1. amorphous Zn78Ga22 oxide: r²SCAN+rVV10 (remark: a learned potential made the glass) harmonic heat capacity (500 K) 0.569 J/(g K), harmonic heat capacity (600 K) 0.585 J/(g K)
2. orthorhombic CoTaTi in Fmmm: PBEsol+DMFT largest lasting moment of a d shell in the paramagnet 0.167 μB, largest instantaneous moment of a d shell 1.621 μB, mass enhancement of the quasiparticles 1.182
3. monoclinic Sc₅SeS₅ in C2/m: r²SCAN calculated band gap 0.00 eV
4. trigonal V₂SrSiO₈ in P3̄: r²SCAN volume 13.1 Å³ per atom
5. monoclinic La₅S₆ in C2/m: r²SCAN+rVV10 elastic constant (C11) 112 GPa, elastic constant (C12) 36.9 GPa, elastic constant (C13) 51.9 GPa, elastic constant (C22) 112 GPa, elastic constant (C23) 52.4 GPa, elastic constant (C33) 95.0 GPa
6. kieserite-type CoSO₄·H₂O: r²SCAN+U elastic constant (C46) 7.3 GPa
7. tetragonal Pd₂LuSi₂ in I4/mmm, (103)-oriented surface, outermost layer Pd, subsurface Si: r²SCAN surface energy 1.39 J/m²
8. orthorhombic Ni₂Mn in Cmmm: r²SCAN density 8.30 g/cm³, energy above competing phases 39 meV/atom, cohesive energy 4.37 eV/atom, states at Fermi level 0.54 per eV per atom